Calculated properties

| formula | space group | theory | result |
|---|---|---|---|
| RhCaBa3O6 | R-3c | r2SCAN | electron mass (in the ab plane) 4.7 m_e; electron mass (along c) 8.0 m_e |
| NaOH | Pbcm | r2SCAN | electron mass (along b) 0.45 m_e; electron mass (along c) 0.47 m_e; electron mass (along a) 0.47 m_e |